First-principles data

| compound | method | remark | metal work function after separation from the dielectric [eV] |
|---|---|---|---|
| amorphous Al2O3 with a largely disordered Au3Re metal gate, with 4.5 interfacial O atoms per nm² | DFT-r2SCAN | a learned potential made the glass | 6.016 |